DFT results

We ran VASP (PBEsol) on SiC (polytype 4H, dopant Al, dopant concentration 10^20.7/cm³, growth temp. 1550 °C, anion share 1) and found that its log₁₀(p/cm⁻³) is 20.70, its acceptor transition level relative to the VBM is 0.160 eV, its solid solubility as log10(atoms/cm³) is 20.07 and its supersaturation expressed as a chemical potential difference is 0.517 eV.